Simulation summary

[DFT-r2SCAN] Ni2SmAs2 (space group I4/mmm, #139): ΔE_f = -0.9 eV/atom
[DFT-r2SCAN] ZnZr2Si (space group P21/m, #11) (remark: metallic, and in good metals electrons carry most of the heat): ratio of bulk to shear moduli (K/G) = 1.57, longitudinal speed of sound = 6.24 km s⁻¹, transverse sound velocity = 3.66 km s⁻¹, Debye-averaged speed of sound = 4.06 km s⁻¹, Debye temperature θ_D = 458 K, κ_ph,min = 1.1 W m-1 K-1
[SevenNet-l3i5+D3(BJ) (machine-learned potential)] KSbO2 (space group C2/c, #15) (remark: doubtful: it relaxed to a cell whose proportions differ from the given one's by over 8%): maximum zone-centre phonon frequency ω_max of the modelled cell = 608.9 cm^-1
[r2SCAN+U+rVV10] TiAl2Br8 (space group C2/c, #15): mean atoms-in-molecules (AIM) charge on Al = 2.36 e, mean atoms-in-molecules (AIM) charge on Ti = 1.47 e, mean atoms-in-molecules (AIM) charge on Br = -0.77 e